Simulation summary

orthorhombic Cs2Ni3Se4 (space group Fmmm) by r2SCAN+rVV10 and r2SCAN → band center of the strongest IR absorption 85 cm⁻¹, IR intensity of the most intense mode 55.1 km/mol, total IR intensity 195 km/mol, highest longitudinal-optic (LO) polar mode frequency 302 cm⁻¹
trigonal Sr3Fe2TeO9 (space group P-3m1) by r2SCAN+U and HSE06 → band center of the strongest IR absorption 651 cm⁻¹, IR intensity of the most intense mode 3074 km/mol, total IR intensity 13437 km/mol, highest longitudinal-optic (LO) polar mode frequency 788 cm⁻¹
rhombohedral Mg2AlSbO6 (space group R3) by r²SCAN → band center of the strongest IR absorption 460 cm⁻¹, IR intensity of the most intense mode 1762 km/mol, total IR intensity 7247 km/mol, highest longitudinal-optic (LO) polar mode frequency 793 cm⁻¹
Zn2NI (space group Pnma) by r²SCAN → band center of the strongest IR absorption 682 cm⁻¹, IR intensity of the most intense mode 496 km/mol, total IR intensity 1771 km/mol, highest longitudinal-optic (LO) polar mode frequency 720 cm⁻¹
rhombohedral PbSnTe2 (space group R3m) by r2SCAN+rVV10 and r2SCAN → band center of the strongest IR absorption 91 cm⁻¹, IR intensity of the most intense mode 738 km/mol, total IR intensity 1256 km/mol, highest longitudinal-optic (LO) polar mode frequency 143 cm⁻¹
CrVO4-type ferric phosphate by PBEsol+U → band center of the strongest IR absorption 870 cm⁻¹, IR intensity of the most intense mode 1636 km/mol, total IR intensity 6858 km/mol, highest longitudinal-optic (LO) polar mode frequency 1138 cm⁻¹
orthorhombic SrTeSe2 (space group Pmn21) by r2SCAN+rVV10 and r2SCAN → band center of the strongest IR absorption 152 cm⁻¹, IR intensity of the most intense mode 446 km/mol, total IR intensity 895 km/mol, highest longitudinal-optic (LO) polar mode frequency 210 cm⁻¹
tetragonal YBiOS2 (space group P4/nmm) by r2SCAN+rVV10 and r2SCAN → band center of the strongest IR absorption 82 cm⁻¹, IR intensity of the most intense mode 2742 km/mol, total IR intensity 6039 km/mol, highest longitudinal-optic (LO) polar mode frequency 576 cm⁻¹